Within r²SCAN+rVV10, rhombohedral InSbTe3 (space group R3m, no. 160) (300 K) is found to have a κL of 0.75 W/(m K), a phonon thermal conductivity of the isotopically pure crystal of 0.75 W/(m K), a phonon thermal conductivity κph in grains of size 100 nm of 0.64 W/(m K), a lattice thermal diffusivity αL of 0.59 mm²/s, a constant-volume volumetric heat capacity ρc_v of 1.27 MJ/(m³ K) and a Cv-weighted anharmonic phonon linewidth as % of frequency of 5.7.

Sr3MnAs3 (space group Pnma) (at 600 K) was studied in r²SCAN+rVV10 (remark: metallic, and in good metals electrons carry most of the heat; the lattice part leaves out scattering by electrons, so may be too high), where its κL equals 0.80 W/(m K), its phonon thermal conductivity of the isotopically pure crystal equals 0.80 W/(m K), its phonon thermal conductivity κph in grains of size 100 nm equals 0.72 W/(m K), its lattice thermal diffusivity αL equals 0.54 mm²/s, its constant-volume volumetric heat capacity ρc_v equals 1.47 MJ/(m³ K) and its Cv-weighted anharmonic phonon linewidth as % of frequency equals 3.8.

rhombohedral Sr3ScCrO6 (space group R-3c, no. 167) (600 K) was studied in r²SCAN+U, where its κL equals 4.2 W/(m K), its phonon thermal conductivity of the isotopically pure crystal equals 4.2 W/(m K), its phonon thermal conductivity κph in grains of size 100 nm equals 3.6 W/(m K), its lattice thermal diffusivity αL equals 1.4 mm²/s, its constant-volume volumetric heat capacity ρc_v equals 2.91 MJ/(m³ K) and its Cv-weighted anharmonic phonon linewidth as % of frequency equals 3.4.

Within r²SCAN, ε-Ti2N (space group P42/mnm) (at 600 K) (remark: metallic, and in good metals electrons carry most of the heat; by r2SCAN, their part is 32 W/(m K) at 300 K; the lattice part leaves out scattering by electrons, so may be too high) is found to have a κL of 26 W/(m K), a phonon thermal conductivity of the isotopically pure crystal of 28 W/(m K), a phonon thermal conductivity κph in grains of size 100 nm of 18 W/(m K), a lattice thermal diffusivity αL of 8.1 mm²/s, a constant-volume volumetric heat capacity ρc_v of 3.14 MJ/(m³ K) and a Cv-weighted anharmonic phonon linewidth as % of frequency of 0.85.

Within r²SCAN, Ni3Si (space group Pm-3m) (at 600 K) (remark: metallic, and in good metals electrons carry most of the heat; by r2SCAN, their part is 20 W/(m K) at 300 K; the lattice part leaves out scattering by electrons, so may be too high) is found to have a κL of 5.6 W/(m K), a phonon thermal conductivity of the isotopically pure crystal of 5.6 W/(m K), a phonon thermal conductivity κph in grains of size 100 nm of 4.6 W/(m K), a lattice thermal diffusivity αL of 1.4 mm²/s, a constant-volume volumetric heat capacity ρc_v of 3.87 MJ/(m³ K) and a Cv-weighted anharmonic phonon linewidth as % of frequency of 4.4.

orthorhombic Sr2ZnP2 (space group Cmc2_1, no. 36) (300 K) was studied in r²SCAN+rVV10, where its κ_lat (a axis) equals 1.9 W/(m K), its κL along b equals 0.64 W/(m K) and its lattice thermal conductivity along the c axis equals 1.5 W/(m K).

monoclinic Rb4Fe2O5 (space group C2/c, no. 15) (300 K) was studied in r²SCAN+U, where its κ_lat (a axis) equals 0.90 W/(m K), its κL along b equals 0.74 W/(m K) and its lattice thermal conductivity along the c axis equals 1.0 W/(m K).

orthorhombic FePS (space group Pmn2_1, no. 31) (600 K) was studied in r²SCAN (remark: metallic, and in good metals electrons carry most of the heat; the lattice part leaves out scattering by electrons, so may be too high), where its κ_lat (a axis) equals 18 W/(m K), its κL along b equals 22 W/(m K) and its lattice thermal conductivity along the c axis equals 20 W/(m K).

Within r²SCAN+U, triclinic AgNi(SO4)2 (space group P-1, no. 2) (300 K) is found to have a κ_lat (a axis) of 1.3 W/(m K), a κL along b of 1.3 W/(m K) and a lattice thermal conductivity along the c axis of 0.89 W/(m K).

Within r²SCAN+rVV10, rhombohedral YI3 (space group R-3, no. 148) (300 K) is found to have a κ_lat (a axis) of 0.92 W/(m K), a κL along b of 0.92 W/(m K) and a lattice thermal conductivity along the c axis of 0.43 W/(m K).

Within r²SCAN+rVV10, monoclinic SrCa5Se6 (space group C2/m, no. 12) (600 K) is found to have a κ_lat (a axis) of 4.5 W/(m K), a κL along b of 4.3 W/(m K) and a lattice thermal conductivity along the c axis of 4.6 W/(m K).

Within r²SCAN+rVV10, o-SiP2 (space group Pnma, no. 62) (300 K) is found to have a κL of 40 W/(m K), a phonon thermal conductivity of the isotopically pure crystal of 40 W/(m K), a phonon thermal conductivity κph in grains of size 100 nm of 16 W/(m K), a lattice thermal diffusivity αL of 24 mm²/s, a constant-volume volumetric heat capacity ρc_v of 1.63 MJ/(m³ K) and a Cv-weighted anharmonic phonon linewidth as % of frequency of 0.33.

Within r²SCAN+U, YMn3(BO3)4 (space group R3) (at 300 K) is found to have a κ_lat (a axis) of 3.7 W/(m K), a κL along b of 3.7 W/(m K) and a lattice thermal conductivity along the c axis of 4.0 W/(m K).

Within r²SCAN+U, monoclinic BaMo2(P2O7)2 (space group C2/c, no. 15) (600 K) is found to have a κ_lat (a axis) of 1.2 W/(m K), a κL along b of 0.82 W/(m K) and a lattice thermal conductivity along the c axis of 1.2 W/(m K).

orthorhombic CuRhSnSe4 (space group Imma, no. 74) (300 K) was studied in r²SCAN, where its κL equals 4.8 W/(m K), its phonon thermal conductivity of the isotopically pure crystal equals 4.8 W/(m K), its phonon thermal conductivity κph in grains of size 100 nm equals 2.4 W/(m K), its lattice thermal diffusivity αL equals 2.6 mm²/s, its constant-volume volumetric heat capacity ρc_v equals 1.81 MJ/(m³ K) and its Cv-weighted anharmonic phonon linewidth as % of frequency equals 2.1.

Within r²SCAN, α-Zn2V2O7 (300 K) is found to have a κ_lat (a axis) of 2.3 W/(m K), a κL along b of 2.1 W/(m K) and a lattice thermal conductivity along the c axis of 2.5 W/(m K).